Computed values

## HgAu2SiTeSe3 in Cm, no. 8
r²SCAN+rVV10 results
V/N: 25.7 Å³/atom

## KTaF6 in Fm-3m, no. 225
HSE results
remark: without LO-TO splitting
maximum zone-center phonon frequency (no LO-TO splitting): 706 cm^-1

## LaScGe2O7 in C2, no. 5, T = 600 K
r²SCAN results
50% thermal conductivity accumulation frequency at 100 nm grain size: 74 cm^-1
90% thermal conductivity accumulation frequency at 100 nm grain size: 343 cm^-1

## Rh2Ga3 in I4/mmm, no. 139
r²SCAN results
L*: 71
color coordinate a*: 2
CIELAB b*: -4
CIELAB chroma C*: 5

## Y4BiSb3 in Cmmm, no. 65, P = 1 GPa
OFR2 results
computed VBM–CBM gap: 0.00 eV

## ErAu in Cmcm, no. 63
r²SCAN results
DOS(EF) (with SOC): 0.64 per eV per atom

## Sc5O2 in C2/c, no. 15
HSEsol results
electronic DOS in a window of about ±0.4 eV centered on the Fermi energy: 0.671 states/eV per atom

## Cu2WS4 in P-42m
r²SCAN+rVV10 results
remark: without LO-TO splitting
maximum zone-center phonon frequency (no LO-TO splitting): 460 cm^-1

## Y2CuGa in P2_1/m, no. 11
r²SCAN results
bulk modulus: 67.8 GPa

## K2MgSiTe4 in I-42m, no. 121
r²SCAN+rVV10 results
computed minimum direct band gap: 1.55 eV
computed energy gap including spin-orbit interaction: 1.44 eV

## MgZnSe2(320) in Pna2_1, no. 33
r²SCAN results
surface energy per unit area: 0.44 J m-2

## Sc7GaI12 in R-3, no. 148
r²SCAN+rVV10 results
E_hull: 0.0 meV per atom
energy of cohesion: 3.77 eV/atom
density ρ: 4.91 g/cm^3
formation enthalpy with spin-orbit coupling: -1.252 eV/atom

## La6NiGe2S14 in P3, no. 143
r²SCAN results
V/N: 23.5 Å³/atom

## SrSnSiS4 in P2_1/m, no. 11, negative charge carriers (e⁻)
HSE06+SOC results
peak relaxation-time-normalized power factor at 300 K: 11 ×10¹⁰ W/(m K² s)
peak relaxation-time-normalized power factor at 600 K: 21 ×10¹⁰ W/(m K² s)
peak relaxation-time-normalized power factor at 900 K: 28 ×10¹⁰ W/(m K² s)

## Ba3Sn2O7 in I4/mmm
Pollmann-Büttner model on r²SCAN+rVV10, with the ions' screening results
direct exciton binding energy including phonon screening: 0.0525 eV
direct exciton radius including ionic screening: 9.3 Å

## Ca2TiO4(110) in I4/mmm, no. 139
r²SCAN results
surface energy per unit area: 0.94 J m-2

## Ca2Pt3InAl4 in P-4m2
r²SCAN results
EFG Vzz (Ca): 1.67 ×10²¹ V/m²
ηQ(Ca): 0.18
magnitude of the Ca quadrupole coupling constant: 1.64 MHz
Ca NQR frequency ν_NQR (highest line): 0.351 MHz
EFG Vzz (In): -5.77 ×10²¹ V/m²
ηQ(In): 0.00

## SrRhAs in I41md
r²SCAN results
Fermi-level DOS projected onto Sr 4d orbitals (per eV per Sr atom): 0.26
Fermi-level DOS projected onto Rh 4d orbitals (per eV per Rh atom): 0.83
Fermi-level DOS projected onto As 4s orbitals (per eV per As atom): 0.023
Fermi-level DOS projected onto As 4p orbitals (per eV per As atom): 0.49

## La6Al2GeS14 in P3, no. 143
r²SCAN results
in-plane (ab) electron effective mass: 6.2 m_e
electron effective mass along [001]: 1.1 m_e

## FeIr2 in P-3m1, no. 164, ↑↑↓ spin order
GGA-PBEsol results
mean nearest-neighbor separation: 2.570 Å

## RuPd2Pt6 in Immm
GAM results
remark: doubtful: it includes the strain energy of another functional's geometry
formation enthalpy: 0.06 eV/atom

## ZnGeAs2 (110) covered by ZnGeP2 (110)
r²SCAN+rVV10 results
interfacial separation energy per unit area: 1.84 J m-2
shortest interfacial contact distance: 2.34 Å
interface dipole: 0.13 eV

## Co2C in Pnnm, no. 58
r²SCAN results
electronic DOS in a window of about ±0.4 eV centered on the Fermi energy: 0.989 states/eV per atom
Poisson's ratio νH in the Hill approximation: 0.315
polycrystalline P-wave velocity: 7.338 km s⁻¹
speed of sound (shear waves, polycrystal): 3.814 km s⁻¹
ΘD (elastic): 613.8 K

## TiRh6Ga in P4/mmm, no. 123
r²SCAN results
electron occupation of the 3d subshell per titanium atom: 2.7
DOS-weighted average of E − EF over occupied Ti 3d states: -2.32 eV
electron occupation of the 4d subshell per rhodium atom: 8.2
DOS-weighted average of E − EF over occupied Rh 4d states: -2.72 eV
electron occupation of the 4s subshell per gallium atom: 1.2
DOS-weighted average of E − EF over occupied Ga 4s states: -7.08 eV

## La2ZnMnO6 in P21/c
r²SCAN+U results
electron occupation of the 5d subshell per lanthanum atom: 1.1
La 5d-band center vs. VBM (occupied states): -2.71 eV
electron occupation of the 4f subshell per lanthanum atom: 0.2
La 4f-band center vs. VBM (occupied states): -1.77 eV
electron occupation of the 3d subshell per zinc atom: 9.9
Zn 3d-band center vs. VBM (occupied states): -4.55 eV

## Li2BeSe2 in Ibam, no. 72, bands: hse06, direction: fastest, kelvin: 300, field: 100, length: 50
ensemble Monte Carlo (on r²SCAN's valleys corrected by HSE06) results
electron mobility parallel to the electric field (Monte Carlo): 46 cm² V⁻¹ s⁻¹

## Rb2GeTe4 in P2_1/c, no. 14
HSEsol results
computed VBM–CBM gap: 1.93 eV

## Ti6NbIn5 in Cmmm, no. 65
r²SCAN results
formation enthalpy: -0.21 eV/atom

## La6Ge2BiSe3 in C2/m, no. 12
r²SCAN+rVV10 results
DOS(EF) (with SOC): 0.23 per eV per atom

## CsSrFeF6 in Imma, no. 74
HSE results
magnitude of the largest Fe magnetic moment within atomic spheres: 4.10 μB
magnitude of the largest F magnetic moment within atomic spheres: 0.10 μB

## Tl2SrSnO6 in R3, no. 146
r²SCAN results
EFG Vzz (Sr): 4.95 ×10²¹ V/m²
ηQ(Sr): 0.00
magnitude of the Sr quadrupole coupling constant: 36.5 MHz
Sr NQR frequency ν_NQR (highest line): 6.08 MHz
EFG Vzz (Sn): 1.01 ×10²¹ V/m²
ηQ(Sn): 0.00

## LaNi9Ge4 in I4/mcm, no. 140
r²SCAN results
V/N: 13.1 Å³/atom